[DFT-r2SCAN] ThCoC2 (space group Amm2): plasma frequency ωp = 3.01 eV, vF,rms = 3.08 ×10⁵ m/s, ρλ = 17.5 ×10⁻¹⁶ Ω m², minimum plasma frequency = 2.58 eV, largest principal plasma frequency = 3.42 eV, product of bulk resistivity and mean free path (ρ0λ) along the optimal axis = 13.0 ×10⁻¹⁶ Ω m²
[DFT-r2SCAN] stannite Cu2BeSnS4: energy above the convex hull = 26 meV atom⁻¹, cohesive energy of the solid = 3.94 eV/atom, volumetric mass density = 4.34 g/cm3, spin-orbit-corrected formation energy per atom = -0.609 eV/atom
[r2SCAN+rVV10] GaAl3Te6 (space group C2/m), NSP calculation: volumetric mass density = 4.94 g/cm3, cohesive energy of the solid = 3.37 eV/atom
[r2SCAN+rVV10] bilayer LiNH3I: energy per unit area required to separate the layers = 0.291 J/m^2, tangential stiffness = 12.0 GPa/nm, vdW gap between facing atomic planes = 0.789 angstrom
[DFT-r2SCAN] Cu11Ga3 (space group Amm2): ε1 at 633 nm = -16, imaginary relative permittivity (2nk) at 633 nm = 6.2
[DFT-PBEsol] CaZnGa3, (100)-oriented film, around 8 angstroms thick, outermost calcium swapped out for europium: workfunction = 4.0 eV
[DFT-r2SCAN] PrVGe3 (space group P63/mmc): incompressibility = 93 GPa
[r2SCAN+rVV10] Sr2EuSe3 (space group P-3m1): ΔHf = -2.4 eV/atom
[r2SCAN+rVV10] 1L-PbI2/VN (100) interface: ideal work of separation (unrelaxed) = 0.308 J/m^2, interlayer distance = 3.35 angstrom, WF of the contact = 3.79 eV, vacuum level shift on adding the 2D layer = 0.0224 eV
[r2SCAN+rVV10] GaSb3Se6 (space group Cmc21): ΔHf = -0.3 eV/atom
[r2SCAN + spin-orbit coupling] MgBe2N2 (space group P-3m1), holes: 600 K Seebeck coefficient when doped to 1e+18 carriers per cubic centimeter = 695 uV/K, 600 K Seebeck coefficient when doped to 1e+19 carriers per cubic centimeter = 497 uV/K, 600 K Seebeck coefficient when doped to 1e+20 carriers per cubic centimeter = 301 uV/K, 600 K Seebeck coefficient when doped to 1e+21 carriers per cubic centimeter = 127 uV/K
[DFT-r2SCAN] BaSnTeO6 (space group P-31c): Te 5s PDOS per atom integrated over occupied states = 0.7, barycentre of the filled part of the Te 5s band referenced to the valence band edge Ev = -8.82 eV, Te 5p PDOS per atom integrated over occupied states = 1.3, barycentre of the filled part of the Te 5p band referenced to the valence band edge Ev = -4.57 eV, O 2p PDOS per atom integrated over occupied states = 5.1, barycentre of the filled part of the O 2p band referenced to the valence band edge Ev = -1.80 eV
[DFT-r2SCAN] ZrAsTe (space group Immm): C11 = 141 GPa, C12 = 22.4 GPa, C13 = 63.7 GPa, C22 = 104 GPa, C23 = 43.9 GPa, C33 = 134 GPa
[r2SCAN+rVV10] InSbTe2 (space group R-3m): DOS at EF with SOC = 0.07 per eV per atom
[DFT-r2SCAN] Cu5O2(AsO4)2 (space group P-1), at 300 K: a-axis lattice thermal conductivity = 3.0 W/m-K, lattice thermal conductivity κl in the b direction = 2.3 W/m-K, lattice thermal conductivity κl in the c direction = 2.2 W/m-K
[DFT-r2SCAN] MoNiAs2 (space group P63/mmc): molybdenum 4d density of states at the Fermi energy per eV per molybdenum atom = 0.53, nickel 3d density of states at the Fermi energy per eV per nickel atom = 0.38, arsenic 4s density of states at the Fermi energy per eV per arsenic atom = 0.033, arsenic 4p density of states at the Fermi energy per eV per arsenic atom = 0.14